According to r2SCAN+D3(BJ)-ATM, MgGeO3 (R32) has a unit cell volume (hexagonal axes, Z = 6) of 286.1 Å³ and a volume per atom of 9.536 Å³.
At the LDA level, hexagonal sodium antimonide shows a unit cell volume of 217.6 Å³, a number of formula units Z of 2 and a volume per atom of 27.20 Å³.
At the r2SCAN level, InPS4 (I-4) shows a unit cell volume (12 atoms) of 299.4 Å³ and a volume per atom of 24.95 Å³.
At the rev-vdW-DF2 level, PtTe (R-3m) shows a unit cell volume (hexagonal axes, 12 atoms) of 278.1 Å³.
At the PBE+U level, CaMn3V4O12 (Cm) shows a unit cell volume (Z = 2) of 428.0 Å³.
At the r2SCAN level, Ba2MgAu6Al (R-3m) shows a unit cell volume (hexagonal axes) of 753.5 Å³ and a number of formula units Z of 3.
According to PET-OMat-S (machine-learned potential), cubic Laves phase ZrMn2 has a unit cell volume of 346.8 Å³ and a number of formula units Z of 8.
At the r2SCAN level, Mg6GaSn (P4/mmm) shows a unit cell volume (8 atoms) of 169.4 Å³.